{"formula": "orthorhombic B5PAs2Sb2", "sg": "Imm2", "xc": "HSE06 hybrid DFT", "enthalpy of formation [eV/atom]": 0.07}
{"formula": "orthorhombic TaIrCo2", "sg": "Amm2", "xc": "DFT (PBEsol)", "enthalpy of formation [eV/atom]": -0.36}
{"formula": "monoclinic MnFeF5", "sg": "P2_1/c", "xc": "HSE06 hybrid DFT", "enthalpy of formation [eV/atom]": -2.77}
{"formula": "tetragonal Au2ZnCl4", "sg": "I-4", "xc": "TM", "remark": "doubtful: it relaxed to a cell whose proportions differ from the given one's by over 8%", "enthalpy of formation [eV/atom]": -0.36}
{"formula": "B0.033In0.967N", "sg": "P6_3mc", "case": "random alloy", "xc": "r2SCAN meta-GGA", "enthalpy of formation [eV/atom]": -0.09}
{"formula": "triclinic C8H5FeNO2S", "sg": "P-1", "xc": "r²SCAN+rVV10", "enthalpy of formation [eV/atom]": -0.13}
{"formula": "monoclinic Sc7Ru3", "sg": "C2/m", "xc": "r2SCAN meta-GGA", "enthalpy of formation [eV/atom]": -0.36}
{"formula": "tetragonal CeCo2P2", "sg": "I4/mmm", "xc": "r2SCAN meta-GGA", "enthalpy of formation [eV/atom]": -1.02}
{"formula": "cubic CoCuBi", "sg": "F-43m", "xc": "r²SCAN+rVV10", "remark": "doubtful: it includes the strain energy of another functional's geometry", "enthalpy of formation [eV/atom]": 0.72}
{"formula": "tetragonal Ca4Ag", "sg": "I-42d", "xc": "r2SCAN meta-GGA", "enthalpy of formation [eV/atom]": -0.09}
{"formula": "orthorhombic YbCl2", "sg": "Pbca", "experimental value": "formation enthalpy = -800 kJ/mol (298 K)", "xc": "RPBE", "enthalpy of formation [eV/atom]": -2.18}
{"formula": "triclinic C4H5NO4Se", "sg": "P-1", "xc": "r²SCAN+D3(BJ)", "remark": "doubtful: it includes the strain energy of another functional's geometry", "enthalpy of formation [eV/atom]": -0.32}
{"formula": "trigonal VSn2S5Se", "sg": "P3m1", "xc": "rev-vdW-DF2", "enthalpy of formation [eV/atom]": -0.58}
{"formula": "orthorhombic Y3MgIr3Zn2", "sg": "Amm2", "xc": "r2SCAN meta-GGA", "enthalpy of formation [eV/atom]": -0.72}
{"formula": "orthorhombic La2AlSi2", "sg": "Pbam", "xc": "r2SCAN meta-GGA", "enthalpy of formation [eV/atom]": -0.67}
{"formula": "cubic Pb2GaNbO6", "sg": "Fm-3m", "xc": "DFT (PBEsol)", "enthalpy of formation [eV/atom]": -1.95}
{"formula": "Fe3GaN", "sg": "R-3m", "xc": "r2SCAN meta-GGA", "enthalpy of formation [eV/atom]": -0.09}
{"formula": "monoclinic HfZr2TiS4O4", "sg": "C2", "xc": "DFT (PBEsol)", "enthalpy of formation [eV/atom]": -2.22}
{"formula": "celestine (SrSO4)", "experimental value": "formation enthalpy = -345.3 kcal/mol (celestite, 298 K)", "xc": "DFT (PBE)", "enthalpy of formation [eV/atom]": -2.20}
{"formula": "monoclinic Sr2ThCu2S5", "sg": "C2/m", "xc": "MACE-MPA-0 (machine-learned potential)", "enthalpy of formation [eV/atom]": -1.54}
{"formula": "tetragonal TaNi13Pd2Al4", "sg": "P4_2/m", "xc": "r2SCAN meta-GGA", "enthalpy of formation [eV/atom]": -0.41}
{"formula": "antiferroelectric orthorhombic PbHfO3", "xc": "MS2", "enthalpy of formation [eV/atom]": -2.55}
{"formula": "HfSi3S8", "sg": "P21", "xc": "r²SCAN+rVV10", "enthalpy of formation [eV/atom]": -0.99}
{"formula": "GdSbS", "sg": "P4/nmm", "xc": "r2SCAN meta-GGA", "enthalpy of formation [eV/atom]": -1.61}
{"formula": "orthorhombic SrLa2Ta2O3N4", "sg": "Cmc2_1", "xc": "rev-vdW-DF2", "enthalpy of formation [eV/atom]": -2.26}
{"formula": "orthorhombic Pd3Au4", "sg": "Immm", "xc": "WC", "remark": "doubtful: it includes the strain energy of another functional's geometry", "enthalpy of formation [eV/atom]": -0.06}
{"formula": "tetragonal Ag2Bi2O2SeS", "sg": "P4mm", "xc": "r2SCAN meta-GGA", "enthalpy of formation [eV/atom]": -0.71}
{"formula": "orthorhombic SrPtAuAl5", "sg": "Imm2", "xc": "r2SCAN meta-GGA", "enthalpy of formation [eV/atom]": -0.70}
{"formula": "tetragonal Th2SbN2", "sg": "I4/mmm", "xc": "r²SCAN+rVV10", "enthalpy of formation [eV/atom]": -1.77}
{"formula": "orthorhombic MgNi2Ge", "sg": "Cmcm", "xc": "r2SCAN meta-GGA", "enthalpy of formation [eV/atom]": -0.25}
{"formula": "tetragonal CuZn2AlSe4", "sg": "I-42m", "xc": "r²SCAN+rVV10", "enthalpy of formation [eV/atom]": -0.78}
{"formula": "α′-Ga2S3", "sg": "Cc", "experimental value": "formation enthalpy = -516.3 kJ/mol (298 K)", "xc": "BLYP", "enthalpy of formation [eV/atom]": -0.68}